DFT results

- Ga4Al3NAs6 (R3m): r²SCAN unit cell volume (hexagonal axes, 42 atoms) 880.8 Å³, volume per atom 20.97 Å³
- Cu2InGaSe2S2 (Fmm2): PET-OMat-S (machine-learned potential) unit cell volume (32 atoms) 706.2 Å³, volume per atom 22.07 Å³
- ZrHfS3Se (Cm): r2SCAN+D3(BJ) unit-cell volume 557.3 Å³, number of formula units Z 4
- Cd2HgS3 (Cc): PET-OMat-S (machine-learned potential) unit cell volume (24 atoms) 634.0 Å³
- La3Pt2Al9 (Immm): r²SCAN unit cell volume (28 atoms) 571.5 Å³
- YCoB5O10 (P21/c): r2SCAN+U unit cell volume 606.6 Å³, number of atoms in the cell 68, volume per atom 8.920 Å³
- alpha-rhombohedral B: r²SCAN cell volume (hexagonal axes, 36 atoms) 259.9 Å³
- YBr3 (P63/mmc): r2SCAN+D4 unit cell volume 312.8 Å³, number of atoms in the cell 8